[r2SCAN] NiPdF₄ [P2₁/c]: maximal altermagnetic spin-splitting energy = 0.24 eV, average altermagnetic spin splitting = 0.038 eV, stabilization energy of the best altermagnetic state over the best non-altermagnetic state = 7.2 meV per magnetic atom
[r²SCAN+U] Ni₂TiO₄ [Cmmm]: maximal altermagnetic spin-splitting energy = 0.37 eV, average altermagnetic spin splitting = 0.073 eV, stabilization energy of the best altermagnetic state over the best non-altermagnetic state = 0.1 meV per magnetic atom
[r2SCAN] KCuFeF₆ [P2₁/c]: maximal altermagnetic spin-splitting energy = 0.03 eV, average altermagnetic spin splitting = 0.006 eV, stabilization energy of the best altermagnetic state over the best non-altermagnetic state = 14.9 meV per magnetic atom
[r2SCAN] RbFeO₂ [I-42d]: maximal altermagnetic spin-splitting energy = 0.09 eV, stabilization energy of the best altermagnetic state over the best non-altermagnetic state = 99.0 meV per magnetic atom
[r²SCAN+U] NiGeO3 [R3c]: maximal altermagnetic spin-splitting energy = 0.18 eV, average altermagnetic spin splitting = 0.033 eV, stabilization energy of the best altermagnetic state over the best non-altermagnetic state = 0.8 meV per magnetic atom
[r2SCAN] CuMnWS₄ [P-42c]: maximal altermagnetic spin-splitting energy = 0.56 eV, average altermagnetic spin splitting = 0.154 eV, stabilization energy of the best altermagnetic state over the best non-altermagnetic state = 5.1 meV per magnetic atom
[r2SCAN] Ca₂Cu₃O₄Cl₂ [I4/mmm]: maximal altermagnetic spin-splitting energy = 0.10 eV, average altermagnetic spin splitting = 0.017 eV, stabilization energy of the best altermagnetic state over the best non-altermagnetic state = 0.5 meV per magnetic atom
[r2SCAN] Sr₄Cu₃ScO₈ [P4/mnc]: maximal altermagnetic spin-splitting energy = 0.28 eV, average altermagnetic spin splitting = 0.066 eV, stabilization energy of the best altermagnetic state over the best non-altermagnetic state = -1.1 meV per magnetic atom
[r²SCAN+U] ZnMn₂OF₄ [Imm2]: maximal altermagnetic spin-splitting energy = 0.13 eV, average altermagnetic spin splitting = 0.027 eV, stabilization energy of the best altermagnetic state over the best non-altermagnetic state = 5.1 meV per magnetic atom
[r²SCAN+rVV10] K₆MnTe₄ [P6₃mc]: maximal altermagnetic spin-splitting energy = 0.04 eV, stabilization energy of the best altermagnetic state over the best non-altermagnetic state = 0.0 meV per magnetic atom
[r²SCAN+rVV10] RbMn₂ScTe₄ [Cmme]: maximal altermagnetic spin-splitting energy = 0.43 eV, average altermagnetic spin splitting = 0.091 eV, stabilization energy of the best altermagnetic state over the best non-altermagnetic state = 1.4 meV per magnetic atom
[r²SCAN+U+rVV10] MoBr2Cl [Fddd]: maximal altermagnetic spin-splitting energy = 0.20 eV, average altermagnetic spin splitting = 0.043 eV, stabilization energy of the best altermagnetic state over the best non-altermagnetic state = 3.2 meV per magnetic atom
[r2SCAN] CuNiO(SO4) [C2/c]: maximal altermagnetic spin-splitting energy = 0.40 eV, average altermagnetic spin splitting = 0.078 eV, stabilization energy of the best altermagnetic state over the best non-altermagnetic state = 3.4 meV per magnetic atom
[r2SCAN] MnFeSiN₃ [Cc]: maximal altermagnetic spin-splitting energy = 0.24 eV, average altermagnetic spin splitting = 0.052 eV, stabilization energy of the best altermagnetic state over the best non-altermagnetic state = 3.1 meV per magnetic atom
[r2SCAN] NaPr2RuO6 [P21/c]: maximal altermagnetic spin-splitting energy = 0.12 eV, average altermagnetic spin splitting = 0.020 eV, stabilization energy of the best altermagnetic state over the best non-altermagnetic state = 0.2 meV per magnetic atom
[r2SCAN] olivine Fe₂SiSe₄: maximal altermagnetic spin-splitting energy = 0.20 eV, average altermagnetic spin splitting = 0.019 eV, stabilization energy of the best altermagnetic state over the best non-altermagnetic state = 0.9 meV per magnetic atom
[r2SCAN] Mn3O4 [I41/amd]: maximal altermagnetic spin-splitting energy = 0.18 eV, average altermagnetic spin splitting = 0.034 eV
[r2SCAN] Na₃CoFeO₅ [C2]: maximal altermagnetic spin-splitting energy = 0.12 eV, average altermagnetic spin splitting = 0.034 eV, stabilization energy of the best altermagnetic state over the best non-altermagnetic state = 3.5 meV per magnetic atom
[r²SCAN+rVV10] CuCl2 [C2/c]: maximal altermagnetic spin-splitting energy = 0.30 eV, average altermagnetic spin splitting = 0.082 eV, stabilization energy of the best altermagnetic state over the best non-altermagnetic state = 1.4 meV per magnetic atom
[r²SCAN+U] HgMn₂O₄ [I4₁/amd]: maximal altermagnetic spin-splitting energy = 0.40 eV, average altermagnetic spin splitting = 0.098 eV
[r2SCAN] Mn₂SnSe₄ [Cmmm]: maximal altermagnetic spin-splitting energy = 0.31 eV, average altermagnetic spin splitting = 0.064 eV, stabilization energy of the best altermagnetic state over the best non-altermagnetic state = 1.3 meV per magnetic atom
[r2SCAN] Y₄Fe₃PdO₁₂ [P2₁/c]: maximal altermagnetic spin-splitting energy = 0.46 eV, average altermagnetic spin splitting = 0.155 eV, stabilization energy of the best altermagnetic state over the best non-altermagnetic state = 14.8 meV per magnetic atom
[r²SCAN+U] NaMnCl₃ [P6₃22]: maximal altermagnetic spin-splitting energy = 0.23 eV, average altermagnetic spin splitting = 0.033 eV, stabilization energy of the best altermagnetic state over the best non-altermagnetic state = 9.7 meV per magnetic atom
[r²SCAN+U] CrOF [Pmn2₁]: maximal altermagnetic spin-splitting energy = 0.14 eV, average altermagnetic spin splitting = 0.032 eV, stabilization energy of the best altermagnetic state over the best non-altermagnetic state = 0.9 meV per magnetic atom